First-principles data

Q: What does DFT (r2SCAN) give for Sc2CoNiAl4 in No. 38?
A: The absolute value of the nuclear quadrupole coupling constant of nickel is 6.57 MHz and the frequency of the uppermost Ni NQR line is 3.69 MHz.

Q: What does DFT (r2SCAN) give for Ba2MgPt4Zn3 in No. 115?
A: The absolute value of the nuclear quadrupole coupling constant of magnesium is 3.39 MHz and the frequency of the uppermost Mg NQR line is 1.02 MHz.